Task: estimate the r2SCAN+D4 result for B2 ScRh (Pm-3m).
Answer: volume of the unit cell 32.74 Å³, number of atoms in the cell 2 and volume per atom 16.37 Å³

Q: What does GGA-PBEsol give for Hf4AgGa (I422)?
A: The volume of the unit cell (12 atoms) is 234.6 Å³ and the volume per atom is 19.55 Å³.

Q: What does GGA-PBEsol give for ordered BeMgS0.5Te1.5 (Pmm2)?
A: The volume of the unit cell is 198.1 Å³ and the number of atoms in the cell is 8.

Task: estimate the r²SCAN result for Ni2SnSb (R-3m) (remark: doubtful: it relaxed to a cell whose proportions differ from the given one's by over 8%).
Answer: volume of the unit cell (hexagonal axes, Z = 3) 213.3 Å³

Task: estimate the r²SCAN result for MnCoSi2 (P21).
Answer: volume of the unit cell 88.88 Å³ and number of formula units Z 2

Task: estimate the SevenNet-l3i5+D3(BJ) (machine-learned potential) result for 2H-SnS2 (P-3m1).
Answer: volume of the unit cell 67.68 Å³ and number of formula units Z 1

Q: What does GGA-PBEsol give for W5Ge3 (I4/mcm)?
A: The volume of the unit cell (Z = 4) is 480.0 Å³.

Task: estimate the PET-OMAD-S (machine-learned potential) result for ScTi (Pmma).
Answer: volume of the unit cell (Z = 2) 79.28 Å³

Task: estimate the r²SCAN result for ordered SrZr0.5Hf0.5O3 (P4/mmm).
Answer: volume of the unit cell 140.7 Å³ and number of atoms in the cell 10

Q: What does GGA-PBEsol give for Sc2Ru3Al (Cmmm)?
A: The volume of the unit cell is 179.7 Å³ and the number of atoms in the cell is 12.

Q: What does r²SCAN give for GeIr2O5 (P1)?
A: The volume of the unit cell (80 atoms) is 845.6 Å³ and the volume per atom is 10.57 Å³.

Q: What does GGA-PBEsol give for Pb2Be2S3Se (R3m)?
A: The volume of the unit cell (hexagonal axes) is 562.3 Å³ and the number of formula units Z is 3.